Calculated properties

Task: estimate the HSE06+SOC result for free carriers (electrons) in orthorhombic BaPdS2 (space group Cmcm).
Answer: highest power factor over relaxation time (300 K) 17 ×10¹⁰ W/(m K² s), highest power factor over relaxation time (600 K) 39 ×10¹⁰ W/(m K² s) and highest power factor over relaxation time (900 K) 55 ×10¹⁰ W/(m K² s)

Q: What does HSE06+SOC give for free carriers (electrons) in monoclinic BaCaGeS4 (space group P21/m)?
A: The highest power factor over relaxation time (300 K) is 8.1 ×10¹⁰ W/(m K² s), the highest power factor over relaxation time (600 K) is 21 ×10¹⁰ W/(m K² s) and the highest power factor over relaxation time (900 K) is 33 ×10¹⁰ W/(m K² s).

Q: What does r2SCAN+SOC give for free carriers (electrons) in tetragonal Na2CdSnS4 (space group I-4)?
A: The highest power factor over relaxation time (300 K) is 2.3 ×10¹⁰ W/(m K² s), the highest power factor over relaxation time (600 K) is 6.0 ×10¹⁰ W/(m K² s) and the highest power factor over relaxation time (900 K) is 10 ×10¹⁰ W/(m K² s).

Q: What does HSE06+SOC give for hole carriers in orthorhombic Cs2AgNbS4 (space group Fddd)?
A: The highest power factor over relaxation time (300 K) is 16 ×10¹⁰ W/(m K² s), the highest power factor over relaxation time (600 K) is 28 ×10¹⁰ W/(m K² s) and the highest power factor over relaxation time (900 K) is 37 ×10¹⁰ W/(m K² s).

Task: estimate the HSE06+SOC result for hole carriers in tetragonal Ag2MgSiS4 (space group I-4).
Answer: highest power factor over relaxation time (300 K) 17 ×10¹⁰ W/(m K² s), highest power factor over relaxation time (600 K) 36 ×10¹⁰ W/(m K² s) and highest power factor over relaxation time (900 K) 43 ×10¹⁰ W/(m K² s)

Q: What does HSE06+SOC give for hole carriers in orthorhombic CuInZrSe2S (space group Cmcm)?
A: The highest power factor over relaxation time (300 K) is 7.2 ×10¹⁰ W/(m K² s), the highest power factor over relaxation time (600 K) is 20 ×10¹⁰ W/(m K² s) and the highest power factor over relaxation time (900 K) is 31 ×10¹⁰ W/(m K² s).

Q: What does HSE06+SOC give for hole carriers in tetragonal CZTS (Cu2ZnSnS4) (space group I-42m)?
A: The highest power factor over relaxation time (with a coefficient of at least 100 microvolt per K, 300 K) is 15 ×10¹⁰ W/(m K² s).

Q: What does HSE06+SOC give for free carriers (electrons) in rhombohedral AlTa3(PO4)6 (space group R3) (remark: The electrons are so heavy that they may hop rather than move in bands, which the calculation assumes)?
A: The highest power factor over relaxation time (300 K) is 3.9 ×10¹⁰ W/(m K² s), the highest power factor over relaxation time (600 K) is 4.2 ×10¹⁰ W/(m K² s) and the highest power factor over relaxation time (900 K) is 4.0 ×10¹⁰ W/(m K² s).

Task: estimate the HSE06+SOC result for hole carriers in cubic rubidium hexafluorosilicate (Rb2SiF6) (space group Fm-3m) (remark: The holes are so heavy that they may hop rather than move in bands, which the calculation assumes).
Answer: highest power factor over relaxation time (300 K) 8.6 ×10¹⁰ W/(m K² s), highest power factor over relaxation time (600 K) 5.7 ×10¹⁰ W/(m K² s) and highest power factor over relaxation time (900 K) 4.1 ×10¹⁰ W/(m K² s)

Q: What does r2SCAN+SOC give for free carriers (electrons) in ReO3-type scandium fluoride?
A: The highest power factor over relaxation time (300 K) is 40 ×10¹⁰ W/(m K² s), the highest power factor over relaxation time (600 K) is 73 ×10¹⁰ W/(m K² s) and the highest power factor over relaxation time (900 K) is 94 ×10¹⁰ W/(m K² s).

Task: estimate the r2SCAN+SOC result for electrons in AgScTe2 (space group P-3m1) (remark: The undoped crystal's own electrons and holes change the coefficient by 10 μV/K or more up to 10¹⁸ per cm³ at 300 K, up to 10²⁰ at 600 K and up to 10²⁰ at 900 K, and the second set's often at heavier doping and lower temperature too. Those values, of which some even have their sign reversed, hang on the gap, and on giving electrons and holes the same relaxation time. r2SCAN usually makes a gap too narrow. HSE06 gives these bands a gap of 0.52 eV).
Answer: highest power factor over relaxation time (with a coefficient of at least 100 microvolt per K, 300 K) 13 ×10¹⁰ W/(m K² s)

Task: estimate the HSE06+SOC result for electrons in Ag2AuPS4 (space group Fmm2).
Answer: highest power factor over relaxation time (with a coefficient of at least 100 microvolt per K, 300 K) 2.7 ×10¹⁰ W/(m K² s) and highest power factor over relaxation time (with a coefficient of at least 100 microvolt per K, 600 K) 28 ×10¹⁰ W/(m K² s)

Task: estimate the HSE06+SOC result for electrons in BaTe (space group Pm-3m).
Answer: highest power factor over relaxation time (with a coefficient of at least 100 microvolt per K, 300 K) 6.8 ×10¹⁰ W/(m K² s), highest power factor over relaxation time (with a coefficient of at least 100 microvolt per K, 600 K) 24 ×10¹⁰ W/(m K² s) and highest power factor over relaxation time (with a coefficient of at least 100 microvolt per K, 900 K) 56 ×10¹⁰ W/(m K² s)

Q: What does r2SCAN+SOC give for free carriers (electrons) in monoclinic WO2(SeO3) (space group Cc)?
A: The highest power factor over relaxation time (300 K) is 26 ×10¹⁰ W/(m K² s), the highest power factor over relaxation time (600 K) is 39 ×10¹⁰ W/(m K² s) and the highest power factor over relaxation time (900 K) is 45 ×10¹⁰ W/(m K² s).

Task: estimate the HSE06+SOC result for electrons in K2AgSb (space group Cmcm).
Answer: highest power factor over relaxation time (with a coefficient of at least 100 microvolt per K, 300 K) 3.6 ×10¹⁰ W/(m K² s) and highest power factor over relaxation time (with a coefficient of at least 100 microvolt per K, 600 K) 12 ×10¹⁰ W/(m K² s)

Q: What does r2SCAN+SOC give for electrons in ReTeS (space group F-43m) (remark: The undoped crystal's own electrons and holes change the coefficient by 10 μV/K or more up to 10¹⁹ per cm³ at 300 K, up to 10²⁰ at 600 K and up to 10²¹ at 900 K, and the second set's often at heavier doping and lower temperature too. Those values, of which some even have their sign reversed, hang on the gap, and on giving electrons and holes the same relaxation time. r2SCAN usually makes a gap too narrow. HSE06 gives these bands a gap of 0.43 eV)?
A: The highest power factor over relaxation time (300 K) is 6.6 ×10¹⁰ W/(m K² s), the highest power factor over relaxation time (600 K) is 16 ×10¹⁰ W/(m K² s) and the highest power factor over relaxation time (900 K) is 21 ×10¹⁰ W/(m K² s).

Q: What does r2SCAN+SOC give for free carriers (electrons) in orthorhombic ordered Ba0.25Sr0.75O (space group Cmmm)?
A: The highest power factor over relaxation time (with a coefficient of at least 100 microvolt per K, 300 K) is 9.1 ×10¹⁰ W/(m K² s).

Q: What does r2SCAN+SOC give for free carriers (electrons) in cubic Zn4B6O12Se (space group I-43m)?
A: The highest power factor over relaxation time (300 K) is 2.8 ×10¹⁰ W/(m K² s), the highest power factor over relaxation time (600 K) is 7.7 ×10¹⁰ W/(m K² s) and the highest power factor over relaxation time (900 K) is 14 ×10¹⁰ W/(m K² s).

Q: What does r2SCAN+SOC give for free carriers (electrons) in orthorhombic Cs4Mg3H10 (space group Cmce)?
A: The highest power factor over relaxation time (300 K) is 7.0 ×10¹⁰ W/(m K² s), the highest power factor over relaxation time (600 K) is 21 ×10¹⁰ W/(m K² s) and the highest power factor over relaxation time (900 K) is 32 ×10¹⁰ W/(m K² s).

Task: estimate the HSE06+SOC result for free carriers (electrons) in orthorhombic ZrGeTe4 (space group Cmc21).
Answer: highest power factor over relaxation time (with a coefficient of at least 100 microvolt per K, 300 K) 7.0 ×10¹⁰ W/(m K² s)

Q: What does HSE06+SOC give for hole carriers in monoclinic ordered CuGaTe1.5Se0.5 (space group C2)?
A: The highest power factor over relaxation time (with a coefficient of at least 100 microvolt per K, 600 K) is 17 ×10¹⁰ W/(m K² s) and the highest power factor over relaxation time (with a coefficient of at least 100 microvolt per K, 900 K) is 38 ×10¹⁰ W/(m K² s).

Task: estimate the HSE06+SOC result for free carriers (electrons) in rhombohedral Zn3Al2Te6 (space group R3).
Answer: highest power factor over relaxation time (300 K) 41 ×10¹⁰ W/(m K² s), highest power factor over relaxation time (600 K) 73 ×10¹⁰ W/(m K² s) and highest power factor over relaxation time (900 K) 100 ×10¹⁰ W/(m K² s)

Q: What does HSE06+SOC give for free carriers (electrons) in orthorhombic YPS (space group Pnma)?
A: The highest power factor over relaxation time (300 K) is 9.8 ×10¹⁰ W/(m K² s), the highest power factor over relaxation time (600 K) is 22 ×10¹⁰ W/(m K² s) and the highest power factor over relaxation time (900 K) is 36 ×10¹⁰ W/(m K² s).

Task: estimate the r2SCAN+SOC result for electrons in K2ZnF4 (space group I4/mmm).
Answer: highest power factor over relaxation time (300 K) 3.0 ×10¹⁰ W/(m K² s), highest power factor over relaxation time (600 K) 8.5 ×10¹⁰ W/(m K² s) and highest power factor over relaxation time (900 K) 15 ×10¹⁰ W/(m K² s)

Task: estimate the HSE06+SOC result for holes in BiSe2 (space group C2/m).
Answer: highest power factor over relaxation time (300 K) 19 ×10¹⁰ W/(m K² s), highest power factor over relaxation time (600 K) 43 ×10¹⁰ W/(m K² s) and highest power factor over relaxation time (900 K) 65 ×10¹⁰ W/(m K² s)

Q: What does HSE06+SOC give for free carriers (electrons) in rhombohedral silver bismuth selenide (space group R-3m)?
A: The highest power factor over relaxation time (300 K) is 4.9 ×10¹⁰ W/(m K² s), the highest power factor over relaxation time (600 K) is 17 ×10¹⁰ W/(m K² s) and the highest power factor over relaxation time (900 K) is 41 ×10¹⁰ W/(m K² s).

Q: What does HSE06+SOC give for electrons in AgCu2PS4 (space group I-42m)?
A: The highest power factor over relaxation time (300 K) is 9.1 ×10¹⁰ W/(m K² s), the highest power factor over relaxation time (600 K) is 30 ×10¹⁰ W/(m K² s) and the highest power factor over relaxation time (900 K) is 50 ×10¹⁰ W/(m K² s).

Task: estimate the HSE06+SOC result for free carriers (electrons) in monoclinic Zr(AsO4)F (space group C2/m).
Answer: highest power factor over relaxation time (300 K) 21 ×10¹⁰ W/(m K² s), highest power factor over relaxation time (600 K) 32 ×10¹⁰ W/(m K² s) and highest power factor over relaxation time (900 K) 36 ×10¹⁰ W/(m K² s)

Task: estimate the r2SCAN+SOC result for free carriers (electrons) in ZnSc2O4 spinel.
Answer: highest power factor over relaxation time (with a coefficient of at least 100 microvolt per K, 900 K) 14 ×10¹⁰ W/(m K² s)

Q: What does r2SCAN+SOC give for hole carriers in triclinic Pb2Se5 (space group P1) (remark: The undoped crystal's own electrons and holes change the coefficient by 10 μV/K or more up to 10¹⁸ per cm³ at 300 K, up to 10¹⁹ at 600 K and up to 10²⁰ at 900 K, and the second set's often at heavier doping and lower temperature too. Those values, of which some even have their sign reversed, hang on the gap, and on giving electrons and holes the same relaxation time. r2SCAN usually makes a gap too narrow. HSE06 gives these bands a gap of 0.59 eV)?
A: The highest power factor over relaxation time (300 K) is 12 ×10¹⁰ W/(m K² s), the highest power factor over relaxation time (600 K) is 31 ×10¹⁰ W/(m K² s) and the highest power factor over relaxation time (900 K) is 46 ×10¹⁰ W/(m K² s).

Q: What does r2SCAN+SOC give for free carriers (electrons) in monoclinic C8H10K4O13 (space group C2) (remark: The electrons are so heavy that they may hop rather than move in bands, which the calculation assumes)?
A: The highest power factor over relaxation time (300 K) is 3.6 ×10¹⁰ W/(m K² s), the highest power factor over relaxation time (600 K) is 3.8 ×10¹⁰ W/(m K² s) and the highest power factor over relaxation time (900 K) is 3.4 ×10¹⁰ W/(m K² s).

Task: estimate the HSE06+SOC result for free carriers (electrons) in monoclinic NbSe2Br2 (space group C2/m).
Answer: highest power factor over relaxation time (300 K) 38 ×10¹⁰ W/(m K² s), highest power factor over relaxation time (600 K) 59 ×10¹⁰ W/(m K² s) and highest power factor over relaxation time (900 K) 67 ×10¹⁰ W/(m K² s)